Calculated properties

* YCo5 (P6/mmm): revPBE magnetic moment 6.96 μB/formula unit
* TiNb2Mn3 (P4/mmm): rVV10+SOC magnetic moment 0.25 μB/formula unit
* Na3Eu3GaSb4 (P63mc): r2SCAN+rVV10 magnetic moment 20.99 μB/formula unit
* Hf4TaC4N (I4/m): r2SCAN magnetic moment 0.00 μB/formula unit
* SrHF (F-43m): r2SCAN magnetic moment 0.00 μB/formula unit
* AuCrSe2 (R3m): HSE12s (remark: other calculations of this phase find no net moment) magnetic moment 3.0 μB/formula unit
* TiCd2 (P63/mmc): LDA (remark: another spin order may be lower) magnetic moment 1.16 μB/formula unit
* CoPdSe4 (P2/m): r2SCAN+rVV10 magnetic moment 0.00 μB/formula unit
* In6W4Se17 (P3): vdW-DF3-opt2 magnetic moment 0.00 μB/formula unit
* Co2NiAg3 (P3m1): MGGAC (remark: another spin order may be lower) magnetic moment 4.41 μB/formula unit
* CrFe3S4 (P-43m): OFR2 (remark: doubtful; another spin order may be lower) magnetic moment 7.99 μB/formula unit
* Zr10Al9C16 (P63/mmc): PBEsol magnetic moment 0.00 μB/formula unit
* KSrP (Pnma): r2SCAN magnetic moment 0.00 μB/formula unit
* Fr2MoOI5 (I4mm): TPSS (remark: not the ground state) magnetic moment 1.00 μB/formula unit
* Ti2Ta2C3 (C2/m): r2SCAN magnetic moment 0.00 μB/formula unit
* layered lithium cobaltate: r2SCANh magnetic moment 0.00 μB/formula unit
* Sc3ZrO (P4/mmm): r2SCAN magnetic moment 0.00 μB/formula unit
* ScNbCo2Sb2 (P-4m2): PBE magnetic moment 0.00 μB/formula unit
* TlInO2 (Ima2): r2SCAN magnetic moment 0.00 μB/formula unit
* Li16CaMg12 (I-43m): r2SCAN magnetic moment 0.00 μB/formula unit
* Ac2Pd2Hg (Cmmm): r2SCAN+rVV10 magnetic moment 0.00 μB/formula unit
* NbMnN (I41md): WC magnetic moment 0.00 μB/formula unit
* Ti2B2C (P-6m2): r2SCAN magnetic moment 0.00 μB/formula unit
* FeZrOF5 (Cmcm): PBE magnetic moment 0.00 μB/formula unit
* KGa2I3Br4 (Cm): r2SCAN+rVV10 magnetic moment 0.00 μB/formula unit
* PbSrCrSnO6 (F-43m): GAM (remark: another spin order may be lower) magnetic moment 2.0 μB/formula unit
* HgMn3I8 (R-3m): r2SCAN+U+rVV10 magnetic moment 0.00 μB/formula unit
* thorium monosilicide (Cmcm): PBE magnetic moment 0.00 μB/formula unit
* Hf2FeCoNi2GaAl (Pmm2): PBEsol (remark: another spin order may be lower) magnetic moment 0.51 μB/formula unit
* Ti2N3H2 (R-3m): r2SCAN+D4 magnetic moment 0.00 μB/formula unit
* Nb2MoMn (Fm-3m): r2SCAN magnetic moment 0.65 μB/formula unit
* Mn2IBr2F (P3m1): r2SCAN+U+rVV10 magnetic moment 0.00 μB/formula unit